{"formula": "hexagonal BaAg5 (11-21)/orthorhombic CaSO4 (001)", "xc": "r2SCAN+rVV10", "shortest nearest-neighbour distance across the interface [Å]": 2.78, "interface dipole [eV]": 0.112}
{"formula": "tetragonal TiH2 (101)/rhombohedral CdCl2 (0001)", "xc": "r2SCAN+rVV10", "shortest nearest-neighbour distance across the interface [Å]": 2.84, "interface dipole [eV]": 0.0145}
{"formula": "cubic LaSn3 (111)/rhombohedral Sb2Te3 (0001)", "xc": "r2SCAN+rVV10", "shortest nearest-neighbour distance across the interface [Å]": 3.34, "interface dipole [eV]": -0.45}
{"formula": "trigonal BiPO4 (10-10)/tetragonal Ca4Sb2O (001)", "xc": "r2SCAN+rVV10", "shortest nearest-neighbour distance across the interface [Å]": 2.13}
{"formula": "cubic Ir (100)/cubic TiPtGe (100)", "xc": "r2SCAN+rVV10", "shortest nearest-neighbour distance across the interface [Å]": 2.44, "interface dipole [eV]": 1.36}
{"formula": "tetragonal CuAl2 (211)/cubic ZnS (100)", "xc": "r2SCAN+rVV10", "shortest nearest-neighbour distance across the interface [Å]": 2.40, "interface dipole [eV]": 0.00783}
{"formula": "L21 Co2FeAl (111)/trigonal MgBr2 (0001)", "xc": "r2SCAN+rVV10", "shortest nearest-neighbour distance across the interface [Å]": 2.58, "interface dipole [eV]": 1.21}
{"formula": "orthorhombic Mo2C (101)/trigonal InSiTe3 (0001)", "xc": "r2SCAN+rVV10", "shortest nearest-neighbour distance across the interface [Å]": 2.46, "interface dipole [eV]": -0.600}